tetragonal NiNa₂KO₂ (space group I4/mmm, #139) by r2SCAN shifted to the HSE06 gap => onset of direct absorption at 1 per μm 3.00 eV, theoretical onset above band gap 0.05 eV, onset of direct absorption at 10 per μm 3.09 eV, direct absorption at 589 nm 0.00 per μm, efficiency of an ideal solar cell 0.5 μm thick by direct absorption 2.3 %